{"compound": "GeY2", "space_group": "Cmcm, no. 63", "method": "DFT (r2SCAN)", "average Bader charge of Y [e]": 1.17, "average Bader charge of Ge [e]": -2.34}
{"compound": "C4HgN4Se4Zn", "space_group": "I-4, no. 82", "method": "DFT (r2SCAN)", "average Bader charge of Hg [e]": 0.46, "average Bader charge of Zn [e]": 1.40, "average Bader charge of C [e]": 0.80, "average Bader charge of N [e]": -1.42, "average Bader charge of Se [e]": 0.15}
{"compound": "La2CuZn3", "space_group": "Pmm2", "method": "DFT (r2SCAN)", "average Bader charge of La [e]": 1.35, "average Bader charge of Cu [e]": -0.77, "average Bader charge of Zn [e]": -0.64}
{"compound": "Au2Se2Y7", "space_group": "Imm2, no. 44", "method": "DFT (r2SCAN)", "average Bader charge of Y [e]": 1.31, "average Bader charge of Au [e]": -2.90, "average Bader charge of Se [e]": -1.69}
{"compound": "GeZr3", "space_group": "P42/n, no. 86", "method": "DFT (r2SCAN)", "average Bader charge of Zr [e]": 0.69, "average Bader charge of Ge [e]": -2.08}
{"compound": "Cu4Pt7Rh", "space_group": "P-3m1, no. 164", "method": "DFT (r2SCAN)", "average Bader charge of Rh [e]": 0.15, "average Bader charge of Pt [e]": -0.22, "average Bader charge of Cu [e]": 0.35}
{"compound": "AsSe5", "space_group": "Cm, no. 8", "method": "r²SCAN+rVV10", "average Bader charge of As [e]": 0.56, "average Bader charge of Se [e]": -0.11}
{"compound": "C2Ca", "space_group": "R-3m, no. 166", "method": "DFT (r2SCAN)", "average Bader charge of Ca [e]": 1.57, "average Bader charge of C [e]": -0.79}